Calculated properties

According to r2SCAN+D3(BJ)+SOC, SSb2Se2 in Cm, no. 8 has a unit cell volume (Z = 2) of 261.0 Å³.

At the DFT-LDA level, AuCa2Pd3 in R-3m, no. 166 shows a unit cell volume (hexagonal axes) of 329.5 Å³ and a number of formula units Z of 3.

According to HSEsol, Ga2HgSc3 in P4/mmm, no. 123 has a unit cell volume (Z = 1) of 114.6 Å³.

At the SevenNet-0 (machine-learned potential) level, In3Ni2 in P-3m1, no. 164 shows a unit cell volume of 90.58 Å³ and a number of formula units Z of 1.

According to r2SCAN meta-GGA, Th3As5S in C2/m has a unit cell volume (36 atoms) of 856.1 Å³.

According to r2SCAN meta-GGA, Ga9Ir3Sm2 in Cmcm, no. 63 has a unit cell volume (56 atoms) of 939.1 Å³.

According to HSE06+D3, HfSnS3 in Pnma has a unit cell volume (20 atoms) of 448.6 Å³.

According to r2SCANh, HfN2Zn in P3m1, no. 156 has a unit cell volume of 48.08 Å³ and a number of formula units Z of 1.

According to r2SCAN meta-GGA, Nb4O9Sr2Ta in P4/mmm, no. 123 has a unit cell volume of 207.4 Å³ and a number of formula units Z of 1.

According to r2SCAN meta-GGA, KLa2CuTeS3 in Cmcm has a unit cell volume of 893.1 Å³ and a number of formula units Z of 4.

According to rev-vdW-DF2, trigonal Te has a unit cell volume of 100.5 Å³ and a number of atoms in the cell of 3.

According to r2SCAN meta-GGA, InS8Ti4 in R-3m, no. 166 has a unit cell volume (hexagonal axes) of 834.6 Å³ and a number of formula units Z of 3.

According to DFT (PBE), α-quartz GeO2 in P3_221, no. 154 has a unit cell volume of 129.3 Å³ and a number of atoms in the cell of 9.

According to r2SCAN+rVV10, CdSe2 in Pnnm, no. 58 has a unit cell volume (6 atoms) of 150.5 Å³.

According to r2SCAN meta-GGA, CaHo3Ni4B16 in I4mm has a unit cell volume of 477.6 Å³, a number of atoms in the cell of 48 and a volume per atom of 9.950 Å³.

According to r2SCAN meta-GGA, AlB2Ru2 in I4/mmm, no. 139 has a unit cell volume (Z = 2) of 107.0 Å³.